compound	symmetry	functional	per-atom electron population of the occupied S(3p) states	centroid of the occupied S 3p PDOS (E_VBM = 0) [eV]	per-atom electron population of the occupied O(2p) states	centroid of the occupied O 2p PDOS (E_VBM = 0) [eV]
Gd(SO4)(OH)	P21/c	r2SCAN	1.2	-6.12	4.9	-2.62